Simulation summary

compound	space group	system	method	result	experiment
BCCl2NSr3	No. 62	-	r2SCAN	vibrational entropy (50 K) 24.8 J/(mol K); vibrational entropy (100 K) 78.4 J/(mol K); vibrational entropy (200 K) 168.8 J/(mol K); vibrational entropy (298 K) 232.0 J/(mol K); vibrational entropy (600 K) 356.0 J/(mol K); vibrational entropy (1000 K) 452.8 J/(mol K)	-
CrIrTe	No. 63	under 2 GPa pressure	PBEsol+DMFT	electronic heat capacity coefficient γ 3.402 mJ/(mol K²)	-
CoGaRh2	No. 123	-	r2SCAN	energy above hull 48 meV/atom; cohesive energy 4.96 eV/atom; states at Fermi level 0.59 per eV per atom; unenhanced Sommerfeld coefficient 5.56 mJ/(mol K²); density 10.55 g/cm³	-
WMoAsPBr2	P3m1	2 + 2 superlattice	PBEsol+DMFT	electronic heat capacity coefficient γ 1.356 mJ/(mol K²)	-
HP2-SiS2	P21/c	-	r2SCAN	isochoric heat capacity (50 K) 13.2 J/(mol K); isochoric heat capacity (100 K) 29.1 J/(mol K); isochoric heat capacity (200 K) 50.1 J/(mol K); isochoric heat capacity (298 K) 60.6 J/(mol K); isochoric heat capacity (600 K) 70.5 J/(mol K); isochoric heat capacity (1000 K) 73.2 J/(mol K)	SiS2 (Ibam): heat capacity 77.5 J/(mol K) (298 K)
BaNRhSi	No. 129	-	r2SCAN	energy above hull 0.0 meV/atom; cohesive energy 5.34 eV/atom; states at Fermi level 0.08 per eV per atom; unenhanced Sommerfeld coefficient 0.80 mJ/(mol K²); density 6.36 g/cm³	-
IrNi3Y3	No. 63	-	r2SCAN	energy above hull 57 meV/atom; cohesive energy 5.26 eV/atom; states at Fermi level 0.63 per eV per atom; unenhanced Sommerfeld coefficient 10.29 mJ/(mol K²); density 8.09 g/cm³; formation energy with spin-orbit coupling -0.486 eV/atom	-
Heusler Pd2HfSn	Fm-3m	-	r2SCAN	energy above hull 59 meV/atom; cohesive energy 5.16 eV/atom; states at Fermi level 0.38 per eV per atom; unenhanced Sommerfeld coefficient 3.56 mJ/(mol K²); density 12 g/cm³; formation energy with spin-orbit coupling -0.700 eV/atom	-
IrRh3Sr2	No. 166	-	PBEsol+DMFT	electronic heat capacity coefficient γ 19.410 mJ/(mol K²)	-
AgHf4Rh	No. 123	-	PBEsol+DMFT	electronic heat capacity coefficient γ 8.382 mJ/(mol K²)	-
disilicon dinitride oxide (Si2ON2)	No. 36	-	first-order quasi-harmonic phonons in HSE06 (with r2SCAN's k-mesh correction)	mean linear thermal expansion at 300 K by HSE06 0.8 10⁻⁶/K; mean linear thermal expansion from 300 to 1000 K by HSE06 2.2 10⁻⁶/K; mean Grüneisen parameter at 300 K by HSE06 0.19; thermal pressure coefficient at 300 K by HSE06 0.35 MPa/K; Reuss bulk modulus at 300 K by HSE06 149.3 GPa; heat capacity at constant pressure at 300 K by HSE06 68.0 J/(mol K)	linear thermal expansion coefficient 4.3 10⁻⁶/K (ceramic, 298 to 1273 K)
Ge2La2N2PdPt	No. 115	-	PBEsol+DMFT	electronic heat capacity coefficient γ 6.584 mJ/(mol K²)	-
NbPtS2Se2	No. 160	under 3 GPa pressure	PBEsol+DMFT	electronic heat capacity coefficient γ 6.396 mJ/(mol K²)	-
AsNbPTa	No. 25	-	PBEsol+DMFT	electronic heat capacity coefficient γ 0.492 mJ/(mol K²)	-
PdNiSi4	R-3m	-	PBEsol	lowest optical phonon at the zone centre (negative if imaginary) 70.08 cm⁻¹; mean linear thermal expansion coefficient at 300 K 9.024 10⁻⁶/K; mean Grüneisen parameter at 300 K 1.577; heat capacity at constant pressure at 300 K 135.48 J/(mol K); entropy at 298.15 K 158.82 J/(mol K)	-
ordered NbGe0.25Sn0.75	No. 215	-	PBEsol+DMFT	electronic heat capacity coefficient γ 8.770 mJ/(mol K²)	-